[HSE06] ScAlCO (R-3m, rhombohedral): total magnetic moment per atom = 0.00 Bohr magnetons per atom
[r2SCAN] LuScRuPt (F-43m, cubic): total magnetic moment per atom = 0.00 Bohr magnetons per atom
[r2SCAN] NbPS (Immm, orthorhombic): total magnetic moment per atom = 0.00 Bohr magnetons per atom
[r2SCAN] NbIn4S2 (P3m1, trigonal): total magnetic moment per atom = 0.00 Bohr magnetons per atom
[r2SCAN] EuRuSi (P4/nmm, tetragonal): total magnetic moment per atom = 2.38 Bohr magnetons per atom
[r²SCAN+rVV10] 1T-NiTe2: total magnetic moment per atom = 0.00 Bohr magnetons per atom
[PBE] BaMgP2S6 (P2_1, monoclinic): total magnetic moment per atom = 0.00 Bohr magnetons per atom
[r2SCAN] TmAsO4 (I4_1/amd, tetragonal) (remark: 4f moments left out): total magnetic moment per atom = 0.00 Bohr magnetons per atom
[r²SCAN+rVV10] LaCu5PO (I4/mmm): total magnetic moment per atom = 0.00 Bohr magnetons per atom
[r²SCAN+U] KPdCrF6 (R-3m, rhombohedral): total magnetic moment per atom = 0.00 Bohr magnetons per atom
[r2SCAN] Mg2Hg (Pnma, orthorhombic): total magnetic moment per atom = 0.00 Bohr magnetons per atom
[r²SCAN+rVV10] RbLiBe2F6 (P1): total magnetic moment per atom = 0.00 Bohr magnetons per atom
[PBE] LiPdSi (Cmcm, orthorhombic): total magnetic moment per atom = 0.00 Bohr magnetons per atom
[PBEsol] Li4GeO4 (Cmcm): total magnetic moment per atom = 0.00 Bohr magnetons per atom
[r2SCAN] K3AgF4 (Pm-3m): total magnetic moment per atom = 0.00 Bohr magnetons per atom
[HSE06] Lu10O11(SeO3)4 (P1, triclinic): total magnetic moment per atom = 0.00 Bohr magnetons per atom
[r2SCAN] SrOI2 (R3m, rhombohedral): total magnetic moment per atom = 0.00 Bohr magnetons per atom
[r2SCAN] Sr2FeO3Br (P4/nmm, tetragonal): total magnetic moment per atom = 0.00 Bohr magnetons per atom
[r2SCAN] Ba2ZrSnO6 (Fm-3m, cubic): total magnetic moment per atom = 0.00 Bohr magnetons per atom
[r2SCAN] V-phase Sc2AlSi2: total magnetic moment per atom = 0.00 Bohr magnetons per atom
[r2SCAN] Pt2HgZn (P4/mmm): total magnetic moment per atom = 0.00 Bohr magnetons per atom
[optB86b-vdW] LiTlF4 (I4_1/a, tetragonal): total magnetic moment per atom = 0.00 Bohr magnetons per atom
[PBE] AuBO2 (R32): total magnetic moment per atom = 0.00 Bohr magnetons per atom
[PBE] beta-Li3VO4: total magnetic moment per atom = 0.00 Bohr magnetons per atom